Simulation summary

crystal, space group, theory, result
monoclinic AgCuGeSe3, "Cc, #9", r2SCAN meta-GGA, elastic constant (C11) 92.8 GPa; elastic constant (C12) 44.8 GPa; elastic constant (C13) 38.1 GPa; elastic constant (C22) 101 GPa; elastic constant (C23) 40.4 GPa; elastic constant (C33) 91.5 GPa
monoclinic Sc4PSe2S, "P2/m, #10", r2SCAN meta-GGA, elastic constant (C46) 21.9 GPa
tetragonal Zr2NbSn, "P4/mmm, #123", r2SCAN meta-GGA, elastic constant (C11) 160 GPa; elastic constant (C12) 113 GPa; elastic constant (C13) 85.9 GPa; elastic constant (C33) 185 GPa; elastic constant (C44) 62.5 GPa; elastic constant (C66) 58.1 GPa
V6O5F19, Cm, r2SCAN+U+rVV10 and HSE06, elastic constant (C44) 28.4 GPa; elastic constant (C55) 35.0 GPa; elastic constant (C66) 27.4 GPa; elastic constant (C15) 15.5 GPa; elastic constant (C25) -0.2 GPa; elastic constant (C35) 18.0 GPa
CaLa3Y2Se6, C2/m, r2SCAN+rVV10, elastic constant (C44) 62.7 GPa; elastic constant (C55) 62.4 GPa; elastic constant (C66) 42.9 GPa; elastic constant (C15) -28.2 GPa; elastic constant (C25) 28.9 GPa; elastic constant (C35) -0.3 GPa
monoclinic Sr4RhPd, "C2/c, #15", r2SCAN meta-GGA, elastic constant (C44) 11.4 GPa; elastic constant (C55) 14.3 GPa; elastic constant (C66) 4.6 GPa; elastic constant (C15) 4.2 GPa; elastic constant (C25) 3.8 GPa; elastic constant (C35) 1.0 GPa
triclinic Li2W2O7 (lithium ditungstate), "P-1, #2", r2SCAN meta-GGA, elastic constant (C44) 32.9 GPa; elastic constant (C55) 39.1 GPa; elastic constant (C66) 26.1 GPa; elastic constant (C14) -0.3 GPa; elastic constant (C15) 6.8 GPa; elastic constant (C16) -3.5 GPa
triclinic AgNi2TeO6, "P1, #1", r2SCAN+U, elastic constant (C45) 0.1 GPa; elastic constant (C46) 4.2 GPa; elastic constant (C56) -7.3 GPa
RhZnGa2, Cmcm, r2SCAN meta-GGA, elastic constant (C11) 111 GPa; elastic constant (C12) 101 GPa; elastic constant (C13) 91.2 GPa; elastic constant (C22) 239 GPa; elastic constant (C23) 102 GPa; elastic constant (C33) 201 GPa
tetragonal V4Cr3Ir, "P4/mmm, #123", r2SCAN meta-GGA, elastic constant (C11) 293 GPa; elastic constant (C12) 126 GPa; elastic constant (C13) 65.9 GPa; elastic constant (C33) 365 GPa; elastic constant (C44) 88.2 GPa; elastic constant (C66) 143 GPa
Rb2Sn(OH)6, R-3, r2SCAN meta-GGA, elastic constant (C15) -2.3 GPa
Ag2Ga2GeO6, C2/m, r2SCAN meta-GGA, elastic constant (C11) 256 GPa; elastic constant (C12) 88.9 GPa; elastic constant (C13) 37.6 GPa; elastic constant (C22) 258 GPa; elastic constant (C23) 48.2 GPa; elastic constant (C33) 290 GPa
orthorhombic Ca2MnAs2, "Ibam, #72", r2SCAN meta-GGA, elastic constant (C11) 65.3 GPa; elastic constant (C12) 52.3 GPa; elastic constant (C13) 36.5 GPa; elastic constant (C22) 91.8 GPa; elastic constant (C23) 27.1 GPa; elastic constant (C33) 103 GPa
orthorhombic Mg2AuGa3, "Pmm2, #25", r2SCAN meta-GGA, elastic constant (C11) 71.6 GPa; elastic constant (C12) 47.0 GPa; elastic constant (C13) 27.1 GPa; elastic constant (C22) 124 GPa; elastic constant (C23) 80.9 GPa; elastic constant (C33) 166 GPa
Li2Al2Si4O11(OH)2·H2O, P1, r2SCAN meta-GGA, elastic constant (C45) -1.6 GPa; elastic constant (C46) -1.2 GPa; elastic constant (C56) 6.8 GPa
monoclinic Co7NiP4, "Pm, #6", r2SCAN meta-GGA, elastic constant (C11) 267 GPa; elastic constant (C12) 144 GPa; elastic constant (C13) 160 GPa; elastic constant (C22) 336 GPa; elastic constant (C23) 163 GPa; elastic constant (C33) 430 GPa
monoclinic BaLa2WO7, "P2_1/c, #14", r2SCAN meta-GGA, elastic constant (C46) -2.3 GPa
Y4AlSi4, C2/m, r2SCAN meta-GGA, elastic constant (C11) 194 GPa; elastic constant (C12) 52.1 GPa; elastic constant (C13) 32.6 GPa; elastic constant (C22) 160 GPa; elastic constant (C23) 60.7 GPa; elastic constant (C33) 185 GPa
C14H8Se2, P21/c, r2SCAN+rVV10, elastic constant (C11) 33.8 GPa; elastic constant (C12) 6.1 GPa; elastic constant (C13) 6.2 GPa; elastic constant (C22) 14.8 GPa; elastic constant (C23) 10.3 GPa; elastic constant (C33) 12.5 GPa
tetragonal Mg3Pd12Bi, "P4/mmm, #123", r2SCAN meta-GGA, elastic constant (C11) 177 GPa; elastic constant (C12) 124 GPa; elastic constant (C13) 131 GPa; elastic constant (C33) 170 GPa; elastic constant (C44) 65.7 GPa; elastic constant (C66) 61.7 GPa
312 MAX phase Ti3SnC2, -, r2SCAN meta-GGA, elastic constant (C11) 352 GPa; elastic constant (C12) 94.4 GPa; elastic constant (C13) 81.4 GPa; elastic constant (C33) 318 GPa; elastic constant (C44) 116 GPa
triclinic YNiF6, "P-1, #2", r2SCAN+U, elastic constant (C44) 25.6 GPa; elastic constant (C55) 42.6 GPa; elastic constant (C66) 24.8 GPa; elastic constant (C14) -16.7 GPa; elastic constant (C15) -14.7 GPa; elastic constant (C16) 1.3 GPa
rhombohedral Sn3Te4, "R-3m, #166", r2SCAN+rVV10, elastic constant (C11) 53.8 GPa; elastic constant (C12) 30.1 GPa; elastic constant (C13) 23.2 GPa; elastic constant (C33) 38.0 GPa; elastic constant (C44) 8.8 GPa; elastic constant (C14) -2.1 GPa
Sr13Ir2, P-1, r2SCAN meta-GGA, elastic constant (C11) 24.0 GPa; elastic constant (C12) 6.3 GPa; elastic constant (C13) 6.5 GPa; elastic constant (C22) 24.8 GPa; elastic constant (C23) 9.4 GPa; elastic constant (C33) 26.0 GPa